Computed values

compound & space group & system & method & remark & result \\
\hline
Ti5TaNb6 & Cmmm & - & DFT-r2SCAN & - & plasma frequency 4.11 eV; rms Fermi velocity 3.00 ×10⁵ m/s; resistivity times mean free path 9.36 ×10⁻¹⁶ Ω m²; lowest plasma frequency 3.35 eV; highest plasma frequency 5.08 eV; resistivity times mean free path along best axis 6.28 ×10⁻¹⁶ Ω m² \\
La3Rh2In3Ge & P-62m & - & DFT-r2SCAN & - & states at the Fermi level per eV per atom of its element (Ge 4p) 0.10 \\
InTe & R3m & - & r2SCAN and r2SCAN+rVV10 & signs depend on the cell's orientation & electrons' part of the Pockels coefficient (r22) -3.39 pm/V; electrons' part of the Pockels coefficient (r33) 0.13 pm/V; electrons' part of the Pockels coefficient (r51) 0.24 pm/V; electrons' part of the Pockels coefficient (r13) 0.22 pm/V \\
TaAs2 & P6222 & - & PET-OMat-S (machine-learned potential) & - & highest zone-centre vibration of the computed cell 206.9 cm⁻¹ \\
alpha-DyAl3 & - & - & DFT-r2SCAN & - & resistivity times mean free path along worst axis 21.8 ×10⁻¹⁶ Ω m² \\
ScNiRhSi3 & I4/mmm & - & DFT-r2SCAN & - & interband ε2 (0.5 eV) 53; interband ε2 (0.75 eV) 37; interband ε2 (1 eV) 34; interband ε2 (1.25 eV) 22; interband ε2 (1.5 eV) 25; interband ε2 (2 eV) 18 \\
ZrVO4 & P2/c & spins ferromagnetic & DFT-r2SCAN & - & formation energy -3.22 eV/atom \\
delafossite PdCoO2 & R-3m & +1.2% biaxial strain in the (0001) plane & vdW-DF2 & - & lowest optical phonon at the zone centre (negative if imaginary) 146.1 cm⁻¹ \\
LaPdAu4 & P-6m2 & - & DFT-r2SCAN & - & formation energy -0.57 eV/atom \\
CeFe4As12 & Im-3 & - & DFT-r2SCAN & - & bulk modulus 126 GPa \\
Sr2ZnO3 & Pnma & holes & r2SCAN+SOC & - & Seebeck coefficient at 600 K (doping 1e+18 per cm³) 780 μV/K; Seebeck coefficient at 600 K (doping 1e+19 per cm³) 582 μV/K; Seebeck coefficient at 600 K (doping 1e+20 per cm³) 385 μV/K; Seebeck coefficient at 600 K (doping 1e+21 per cm³) 198 μV/K \\
Y6FeAl2 & P-62m & - & DFT-r2SCAN & - & permittivity at 633 nm (ε1) -1.5; permittivity at 633 nm (ε2) 12 \\
Ba3Sc4O9 & R-3 & - & DFT-r2SCAN & without LO-TO splitting & highest zone-center phonon frequency 728 cm-1 \\
Pd8In2Ga & Immm & - & DFT-r2SCAN & - & reflectance (450 nm) 55 %; reflectance (550 nm) 60 %; reflectance (633 nm) 64 %; reflectance (650 nm) 64 % \\
In2Mo2O7(SeO3)2·H2O & C2/c & - & DFT-HSE06 & - & theoretical band gap 4.49 eV \\
Sr3BiRhO6 & R-3c & - & DFT-r2SCAN & - & quadrupole coupling size (O) 3.97 MHz; highest NQR line (O) 1.11 MHz \\